DFT results

RPBE predicts that the (010) face of Pr-Ni compound Pr3Ni (space group #62) has a H adsorption energy (RPBE) of -0.76 eV, an OH adsorption energy (RPBE) of -1.98 eV and a RPBE adsorption energy of H relative to that of OH of 1.22 eV. RPBE predicts that the (0001) face of calcium nickel zinc arsenide Ca6Ni2Zn3As6 (space group #189) (remark: relaxed again to a volume 9% larger than its try's) has a H adsorption energy (RPBE) of -0.88 eV. RPBE gives the (001) face of manganese zinc nitride Mn2ZnN (space group #63) a H adsorption energy (RPBE) of -0.12 eV, an OH adsorption energy (RPBE) of -0.45 eV and a RPBE adsorption energy of H relative to that of OH of 0.33 eV. RPBE gives the (021) surface of Ru2Ge3 (space group Pbcn) a H adsorption energy (RPBE) of -0.22 eV, a S adsorption energy (RPBE) of -1.02 eV and a difference in energy of adsorption (H minus S) at the GGA-RPBE level of 0.80 eV. RPBE predicts that the (001) face of Ti-Cu compound Ti2Cu (space group #139) (slab: large) has a H adsorption energy (RPBE) of -0.65 eV. RPBE predicts that the (0001) face of Ca-Y compound CaY (space group #166) has a H adsorption energy (RPBE) of -0.75 eV, an O adsorption energy (RPBE) of -2.90 eV and a difference in energy of adsorption (H minus O) at the GGA-RPBE level of 2.15 eV.